Calculated properties

With r²SCAN with spin–orbit coupling, we obtain for Cd4BeSe5 in I-4 a ratio of electrical conductivity to relaxation time at 900 K without doping of 0.00087 ×10¹⁸ per Ω m s.
With HSE06 with spin–orbit coupling, we obtain for orthorhombic Hf3PN6 in Cmc21 an intrinsic a-axis conductivity normalised by the relaxation time τ at 300 K of 2.6 ×10¹⁸ per Ω m s, an intrinsic a-axis conductivity normalised by the relaxation time τ at 600 K of 2.7 ×10¹⁸ per Ω m s, an intrinsic a-axis conductivity normalised by the relaxation time τ at 900 K of 2.8 ×10¹⁸ per Ω m s, a σbb/τ at zero doping and T = 300 K of 3.5 ×10¹⁸ per Ω m s, a σbb/τ at zero doping and T = 600 K of 3.6 ×10¹⁸ per Ω m s and a σbb/τ at zero doping and T = 900 K of 3.7 ×10¹⁸ per Ω m s.
With r²SCAN with spin–orbit coupling, we obtain for orthorhombic La3SbN2 in Pmmn (remark: The undoped crystal's own electrons and holes change the coefficient by 10 μV/K or more up to 10¹⁸ per cm³ at 300 K, up to 10¹⁹ at 600 K and up to 10²⁰ at 900 K, and the second set's often at heavier doping and lower temperature too. Those values hang on the gap, and on giving electrons and holes the same relaxation time. r2SCAN usually makes a gap too narrow. HSE06 gives these bands a gap of 0.25 eV) a ratio of electrical conductivity to relaxation time at 300 K without doping of 0.085 ×10¹⁸ per Ω m s, a ratio of electrical conductivity to relaxation time at 600 K without doping of 0.92 ×10¹⁸ per Ω m s and a ratio of electrical conductivity to relaxation time at 900 K without doping of 2.5 ×10¹⁸ per Ω m s.
Calculations on Cu2MgRh4S8 in R-3m with HSE06 with spin–orbit coupling yield an intrinsic a-axis conductivity normalised by the relaxation time τ at 600 K of 0.0017 ×10¹⁸ per Ω m s, an intrinsic a-axis conductivity normalised by the relaxation time τ at 900 K of 0.063 ×10¹⁸ per Ω m s, an intrinsic c-axis conductivity normalised by the relaxation time τ at 600 K of 0.0022 ×10¹⁸ per Ω m s and an intrinsic c-axis conductivity normalised by the relaxation time τ at 900 K of 0.083 ×10¹⁸ per Ω m s.
With HSE06 with spin–orbit coupling, we obtain for orthorhombic AuP in Imma a ratio of electrical conductivity to relaxation time at 900 K without doping of 0.012 ×10¹⁸ per Ω m s.
Calculations on cubic In3AlP4 in P-43m with r²SCAN with spin–orbit coupling yield a ratio of electrical conductivity to relaxation time at 900 K without doping of 0.00020 ×10¹⁸ per Ω m s.
With r²SCAN with spin–orbit coupling, we obtain for LaAg2BiS4 in P2/m (remark: The undoped crystal's own electrons and holes change the coefficient by 10 μV/K or more up to 10¹⁹ per cm³ at 900 K, and the second set's often at heavier doping and lower temperature too. Those values hang on the gap, and on giving electrons and holes the same relaxation time. r2SCAN usually makes a gap too narrow. HSE06 gives these bands a gap of 1.05 eV) an intrinsic σ/τ along the most conductive axis at 600 K of 0.0087 ×10¹⁸ per Ω m s, an intrinsic σ/τ along the most conductive axis at 900 K of 0.21 ×10¹⁸ per Ω m s, a second-largest principal value of intrinsic σ/τ at 600 K of 0.0062 ×10¹⁸ per Ω m s, a second-largest principal value of intrinsic σ/τ at 900 K of 0.13 ×10¹⁸ per Ω m s, a smallest principal value of intrinsic σ/τ at 600 K of 0.0034 ×10¹⁸ per Ω m s and a smallest principal value of intrinsic σ/τ at 900 K of 0.078 ×10¹⁸ per Ω m s.
Calculations on CaHfS3 in Pnma with r²SCAN with spin–orbit coupling yield an intrinsic a-axis conductivity normalised by the relaxation time τ at 900 K of 0.00012 ×10¹⁸ per Ω m s, a σbb/τ at zero doping and T = 900 K of 0.00014 ×10¹⁸ per Ω m s and an intrinsic c-axis conductivity normalised by the relaxation time τ at 900 K of 9.7e-05 ×10¹⁸ per Ω m s.
Calculations on KBa4Sb3O in I4/mcm with r²SCAN with spin–orbit coupling (remark: The undoped crystal's own electrons and holes change the coefficient by 10 μV/K or more up to 10¹⁸ per cm³ at 900 K, and the second set's often at heavier doping and lower temperature too. Those values hang on the gap, and on giving electrons and holes the same relaxation time. r2SCAN usually makes a gap too narrow. HSE06 gives these bands a gap of 1.59 eV) yield a ratio of electrical conductivity to relaxation time at 600 K without doping of 0.00013 ×10¹⁸ per Ω m s and a ratio of electrical conductivity to relaxation time at 900 K without doping of 0.011 ×10¹⁸ per Ω m s.
Calculations on monoclinic Bi4GeS7 in Cm with HSE06 with spin–orbit coupling yield an intrinsic σ/τ along the most conductive axis at 300 K of 7.7e-05 ×10¹⁸ per Ω m s, an intrinsic σ/τ along the most conductive axis at 600 K of 0.049 ×10¹⁸ per Ω m s, an intrinsic σ/τ along the most conductive axis at 900 K of 0.52 ×10¹⁸ per Ω m s, a second-largest principal value of intrinsic σ/τ at 300 K of 5.4e-05 ×10¹⁸ per Ω m s, a second-largest principal value of intrinsic σ/τ at 600 K of 0.033 ×10¹⁸ per Ω m s and a second-largest principal value of intrinsic σ/τ at 900 K of 0.33 ×10¹⁸ per Ω m s.
Calculations on monoclinic CuMo2SbO8 in C2/c with r²SCAN with spin–orbit coupling (remark: The undoped crystal's own electrons and holes change the coefficient by 10 μV/K or more up to 10¹⁹ per cm³ at 600 K and up to 10²⁰ at 900 K, and the second set's often at heavier doping and lower temperature too. Those values, of which some even have their sign reversed, hang on the gap, and on giving electrons and holes the same relaxation time. r2SCAN usually makes a gap too narrow. HSE06 gives these bands a gap of 1.51 eV; The holes are so heavy that they may hop rather than move in bands, which the calculation assumes) yield a ratio of electrical conductivity to relaxation time at 600 K without doping of 0.011 ×10¹⁸ per Ω m s and a ratio of electrical conductivity to relaxation time at 900 K without doping of 0.15 ×10¹⁸ per Ω m s.
With r²SCAN with spin–orbit coupling, we obtain for monoclinic AgGaTeS in Cc (remark: The undoped crystal's own electrons and holes change the coefficient by 10 μV/K or more up to 10¹⁸ per cm³ at 900 K, and the second set's often at heavier doping and lower temperature too. Those values hang on the gap, and on giving electrons and holes the same relaxation time. r2SCAN usually makes a gap too narrow. HSE06 gives these bands a gap of 1.58 eV) a ratio of electrical conductivity to relaxation time at 600 K without doping of 9.1e-05 ×10¹⁸ per Ω m s and a ratio of electrical conductivity to relaxation time at 900 K without doping of 0.0062 ×10¹⁸ per Ω m s.
With r²SCAN with spin–orbit coupling, we obtain for kesterite copper zinc germanium sulfide (remark: The undoped crystal's own electrons and holes change the coefficient by 10 μV/K or more up to 10¹⁸ per cm³ at 900 K, and the second set's often at heavier doping and lower temperature too. Those values hang on the gap, and on giving electrons and holes the same relaxation time. r2SCAN usually makes a gap too narrow. HSE06 gives these bands a gap of 1.91 eV) a ratio of electrical conductivity to relaxation time at 600 K without doping of 0.00027 ×10¹⁸ per Ω m s and a ratio of electrical conductivity to relaxation time at 900 K without doping of 0.015 ×10¹⁸ per Ω m s.
With HSE06 with spin–orbit coupling, we obtain for As5Te7I in Cm a smallest principal value of intrinsic σ/τ at 300 K of 1.8e-05 ×10¹⁸ per Ω m s, a smallest principal value of intrinsic σ/τ at 600 K of 0.012 ×10¹⁸ per Ω m s and a smallest principal value of intrinsic σ/τ at 900 K of 0.13 ×10¹⁸ per Ω m s.
With r²SCAN with spin–orbit coupling, we obtain for tetragonal Sr8Sb4OF2 in I4/mmm an intrinsic a-axis conductivity normalised by the relaxation time τ at 600 K of 6.9e-05 ×10¹⁸ per Ω m s, an intrinsic a-axis conductivity normalised by the relaxation time τ at 900 K of 0.0054 ×10¹⁸ per Ω m s, an intrinsic c-axis conductivity normalised by the relaxation time τ at 600 K of 3.6e-06 ×10¹⁸ per Ω m s and an intrinsic c-axis conductivity normalised by the relaxation time τ at 900 K of 0.00022 ×10¹⁸ per Ω m s.
Calculations on tetragonal copper tungsten sulfide in P-42m with r²SCAN with spin–orbit coupling yield an intrinsic a-axis conductivity normalised by the relaxation time τ at 900 K of 0.0016 ×10¹⁸ per Ω m s and an intrinsic c-axis conductivity normalised by the relaxation time τ at 900 K of 0.0017 ×10¹⁸ per Ω m s.
With HSE06 with spin–orbit coupling, we obtain for orthorhombic Ti3B4 in Immm a ratio of electrical conductivity to relaxation time at 300 K without doping of 410 ×10¹⁸ per Ω m s, a ratio of electrical conductivity to relaxation time at 600 K without doping of 410 ×10¹⁸ per Ω m s and a ratio of electrical conductivity to relaxation time at 900 K without doping of 410 ×10¹⁸ per Ω m s.
With r²SCAN with spin–orbit coupling, we obtain for orthorhombic Rb2Au3Tl in Pmma (remark: The undoped crystal's own electrons and holes change the coefficient by 10 μV/K or more up to 10²⁰ per cm³ at 300 K, up to 10²⁰ at 600 K and up to 10²¹ at 900 K, and the second set's often at heavier doping and lower temperature too. Those values, of which some even have their sign reversed, hang on the overlap, and on giving electrons and holes the same relaxation time. r2SCAN can close a real gap. HSE06 gives these bands no gap) a ratio of electrical conductivity to relaxation time at 300 K without doping of 44 ×10¹⁸ per Ω m s, a ratio of electrical conductivity to relaxation time at 600 K without doping of 46 ×10¹⁸ per Ω m s and a ratio of electrical conductivity to relaxation time at 900 K without doping of 49 ×10¹⁸ per Ω m s.
With HSE06 with spin–orbit coupling, we obtain for AsP3 in Cm a ratio of electrical conductivity to relaxation time at 300 K without doping of 9.8e-05 ×10¹⁸ per Ω m s, a ratio of electrical conductivity to relaxation time at 600 K without doping of 0.059 ×10¹⁸ per Ω m s and a ratio of electrical conductivity to relaxation time at 900 K without doping of 0.63 ×10¹⁸ per Ω m s.
Calculations on tetragonal Sr2RhTaO6 in I4/m with r²SCAN with spin–orbit coupling (remark: The undoped crystal's own electrons and holes change the coefficient by 10 μV/K or more up to 10¹⁸ per cm³ at 900 K, and the second set's often at heavier doping and lower temperature too. Those values hang on the gap, and on giving electrons and holes the same relaxation time. r2SCAN usually makes a gap too narrow. HSE06 gives these bands a gap of 2.99 eV) yield a ratio of electrical conductivity to relaxation time at 900 K without doping of 0.0025 ×10¹⁸ per Ω m s.
With r²SCAN with spin–orbit coupling, we obtain for triclinic GaSe2 in P-1 (remark: The undoped crystal's own electrons and holes change the coefficient by 10 μV/K or more up to 10¹⁸ per cm³ at 600 K and up to 10¹⁹ at 900 K, and the second set's often at heavier doping and lower temperature too. Those values, of which some even have their sign reversed, hang on the gap, and on giving electrons and holes the same relaxation time. r2SCAN usually makes a gap too narrow. HSE06 gives these bands a gap of 1.34 eV) an intrinsic σ/τ along the most conductive axis at 600 K of 0.015 ×10¹⁸ per Ω m s, an intrinsic σ/τ along the most conductive axis at 900 K of 0.30 ×10¹⁸ per Ω m s, a second-largest principal value of intrinsic σ/τ at 600 K of 0.0057 ×10¹⁸ per Ω m s, a second-largest principal value of intrinsic σ/τ at 900 K of 0.097 ×10¹⁸ per Ω m s, a smallest principal value of intrinsic σ/τ at 600 K of 0.0022 ×10¹⁸ per Ω m s and a smallest principal value of intrinsic σ/τ at 900 K of 0.041 ×10¹⁸ per Ω m s.
With r²SCAN with spin–orbit coupling, we obtain for orthorhombic In5S5Br in Pmn21 an intrinsic a-axis conductivity normalised by the relaxation time τ at 900 K of 0.0029 ×10¹⁸ per Ω m s, a σbb/τ at zero doping and T = 900 K of 0.00082 ×10¹⁸ per Ω m s and an intrinsic c-axis conductivity normalised by the relaxation time τ at 900 K of 0.0019 ×10¹⁸ per Ω m s.
With HSE06 with spin–orbit coupling, we obtain for tetragonal BaPd2P4 in I4/mmm an intrinsic a-axis conductivity normalised by the relaxation time τ at 300 K of 160 ×10¹⁸ per Ω m s, an intrinsic a-axis conductivity normalised by the relaxation time τ at 600 K of 160 ×10¹⁸ per Ω m s, an intrinsic a-axis conductivity normalised by the relaxation time τ at 900 K of 170 ×10¹⁸ per Ω m s, an intrinsic c-axis conductivity normalised by the relaxation time τ at 300 K of 100 ×10¹⁸ per Ω m s, an intrinsic c-axis conductivity normalised by the relaxation time τ at 600 K of 110 ×10¹⁸ per Ω m s and an intrinsic c-axis conductivity normalised by the relaxation time τ at 900 K of 110 ×10¹⁸ per Ω m s.
With HSE06 with spin–orbit coupling, we obtain for arsenopyrite-type rhodium diphosphide an intrinsic σ/τ along the most conductive axis at 600 K of 0.0079 ×10¹⁸ per Ω m s, an intrinsic σ/τ along the most conductive axis at 900 K of 0.21 ×10¹⁸ per Ω m s, a second-largest principal value of intrinsic σ/τ at 600 K of 0.0060 ×10¹⁸ per Ω m s, a second-largest principal value of intrinsic σ/τ at 900 K of 0.15 ×10¹⁸ per Ω m s, a smallest principal value of intrinsic σ/τ at 600 K of 0.0047 ×10¹⁸ per Ω m s and a smallest principal value of intrinsic σ/τ at 900 K of 0.14 ×10¹⁸ per Ω m s.